{"compound": "Tb3SbO7", "space_group": "Cmcm, No. 63", "method": "r2SCAN meta-GGA", "per-atom electron population of the occupied O(2p) states": 5.0, "occupied O 2p band centre relative to the VBM [eV]": -2.18}
{"compound": "SrTaO2N", "space_group": "C2221, No. 20", "method": "r2SCAN meta-GGA", "per-atom electron population of the occupied Ta(5d) states": 2.5, "occupied Ta 5d band centre relative to the VBM [eV]": -4.31, "per-atom electron population of the occupied O(2p) states": 5.1, "occupied O 2p band centre relative to the VBM [eV]": -3.70, "per-atom electron population of the occupied N(2p) states": 4.3, "occupied N 2p band centre relative to the VBM [eV]": -2.35}
{"compound": "Mg3Cu4Ga4", "space_group": "Immm, No. 71", "method": "r2SCAN meta-GGA", "per-atom electron population of the occupied Cu(3d) states": 9.8, "copper 3d band centre (filled states only, Fermi level at zero) [eV]": -3.56, "per-atom electron population of the occupied Ga(4s) states": 1.3, "gallium 4s band centre (filled states only, Fermi level at zero) [eV]": -6.54, "per-atom electron population of the occupied Ga(4p) states": 2.8, "gallium 4p band centre (filled states only, Fermi level at zero) [eV]": -3.50}
{"compound": "Sr2YPd4Ge3", "space_group": "P-4m2", "method": "r2SCAN meta-GGA", "per-atom electron population of the occupied Ge(4p) states": 3.2, "germanium 4p band centre (filled states only, Fermi level at zero) [eV]": -2.81}
{"compound": "TiPdGe", "space_group": "Pnma", "method": "r2SCAN meta-GGA", "per-atom electron population of the occupied Ti(3d) states": 2.9, "titanium 3d band centre (filled states only, Fermi level at zero) [eV]": -1.78, "per-atom electron population of the occupied Pd(4d) states": 9.2, "palladium 4d band centre (filled states only, Fermi level at zero) [eV]": -3.93, "per-atom electron population of the occupied Ge(4s) states": 1.4, "germanium 4s band centre (filled states only, Fermi level at zero) [eV]": -9.45}
{"compound": "YScNi2Al", "space_group": "Imm2, No. 44", "method": "r2SCAN meta-GGA", "per-atom electron population of the occupied Al(3p) states": 2.6, "aluminum 3p band centre (filled states only, Fermi level at zero) [eV]": -2.60}
{"compound": "CsNaAg2Cl4", "space_group": "I222, No. 23", "method": "r²SCAN+rVV10", "per-atom electron population of the occupied Cs(5p) states": 6.0, "occupied Cs 5p band centre relative to the VBM [eV]": -7.19, "per-atom electron population of the occupied Ag(4d) states": 9.8, "occupied Ag 4d band centre relative to the VBM [eV]": -2.76, "per-atom electron population of the occupied Cl(3p) states": 5.7, "occupied Cl 3p band centre relative to the VBM [eV]": -2.72}
{"compound": "LaZn11Ga", "space_group": "C2/m, No. 12", "method": "r2SCAN meta-GGA", "per-atom electron population of the occupied Ga(4s) states": 1.5, "gallium 4s band centre (filled states only, Fermi level at zero) [eV]": -7.21, "per-atom electron population of the occupied Ga(4p) states": 3.4, "gallium 4p band centre (filled states only, Fermi level at zero) [eV]": -3.97}